HSE06 predicts that Ga<sub>3</sub>AlAs<sub>2</sub>Sb<sub>2</sub> (space group Pmm2, No. 25) has a unit cell volume of 207.2 Å³ and a number of formula units Z of 1.
r2SCAN gives MgBe2P2 (space group P-3m1) a unit cell volume (5 atoms) of 71.35 Å³.
PET-MAD-S 1.6 (machine-learned potential) predicts that In<sub>6</sub>PN<sub>4</sub>Sb (space group P3m1, No. 156) has a unit cell volume of 237.6 Å³ and a number of formula units Z of 1.
r2SCAN predicts that Na4Mo5O16 (space group I4/mmm) has a unit cell volume (Z = 2) of 603.5 Å³.
r2SCAN gives BaInSn (space group P3m1, No. 156) a unit cell volume (Z = 1) of 106.8 Å³.
PBEsol gives Ba2Bi2O2Se3 (space group C2/m) a unit cell volume of 465.1 Å³ and a number of formula units Z of 2.
LDA gives TiMoP<sub>2</sub> (space group P6<sub>3</sub>/mmc, No. 194) a unit cell volume of 113.3 Å³ and a number of formula units Z of 2.
LDA predicts that rock-salt InP (space group Fm-3m) has a unit cell volume of 158.4 Å³ and a number of formula units Z of 4.
HSE06 predicts that NaAlBiH (space group P63mc) has a unit cell volume (Z = 2) of 189.1 Å³.
PET-OMat-S (machine-learned potential) gives CdZn<sub>2</sub>HgSTe<sub>3</sub> (space group Amm2, No. 38) a unit cell volume of 485.6 Å³, a number of formula units Z of 2 and a volume per atom of 30.35 Å³.
PBEsol gives WCd<sub>6</sub> (space group Fm-3m, No. 225) a unit cell volume (28 atoms) of 585.8 Å³.
r2SCAN+rVV10 gives Ba<sub>2</sub>ZnP<sub>2</sub> (space group Ibam, No. 72) a unit cell volume of 564.8 Å³ and a number of formula units Z of 4.
r2SCAN predicts that Ca<sub>3</sub>PBr<sub>3</sub> (space group Pm-3m, No. 221) has a unit cell volume (Z = 1) of 201.7 Å³.
PBEsol gives Sr<sub>3</sub>Li<sub>2</sub>Mg<sub>2</sub>P<sub>4</sub> (space group P-3m1, No. 164) a unit cell volume of 242.6 Å³ and a number of atoms in the cell of 11.
SOGGA predicts that Ca<sub>2</sub>Rh<sub>3</sub>Zn (space group R-3m, No. 166) has a unit cell volume (hexagonal axes) of 309.0 Å³ and a number of atoms in the cell of 18.
SevenNet-0 (machine-learned potential) gives CoPtNi4 (space group Cmmm) a unit cell volume of 140.7 Å³ and a number of atoms in the cell of 12.
r2SCAN+rVV10 gives InGaSe<sub>3</sub> (space group P3m1, No. 156) a unit cell volume (Z = 1) of 126.5 Å³.
PBEsol gives CoAl5 (space group R-3c) a unit cell volume (hexagonal axes) of 513.3 Å³, a number of atoms in the cell of 36 and a volume per atom of 14.26 Å³.
TPSS gives Mg6LaZr (space group P4/mmm) a unit cell volume (Z = 1) of 191.2 Å³.
PBE predicts that PtCu<sub>2</sub>Co<sub>2</sub> (space group R3m, No. 160) has a unit cell volume (hexagonal axes, 15 atoms) of 188.9 Å³.
MACE-MPA-0 (machine-learned potential) gives Be<sub>2</sub>STe (space group Pmc2<sub>1</sub>, No. 26) a unit cell volume (8 atoms) of 151.9 Å³.
r2SCAN predicts that Ti<sub>4</sub>TaC<sub>4</sub> (space group C2/m, No. 12) has a unit cell volume of 207.4 Å³, a number of atoms in the cell of 18 and a volume per atom of 11.52 Å³.
r2SCAN+rVV10 gives CsGe<sub>2</sub>SiP<sub>3</sub> (space group Pnma, No. 62) a unit cell volume of 694.1 Å³, a number of formula units Z of 4 and a volume per atom of 24.79 Å³.
MACE-MPA-0 (machine-learned potential) predicts that TiZn (space group P-6m2, No. 187) has a unit cell volume of 32.29 Å³ and a number of formula units Z of 1.